Computed values

Compound	Space group	Method	Result
MoPI	P6_3mc	rev-vdW-DF2	volume of the conventional unit cell 124.4 Å³; number of atoms in the cell 6; volume per atom 20.73 Å³
PtNi	P2_13	PBEsol	volume of the unit cell (Z = 4) 105.4 Å³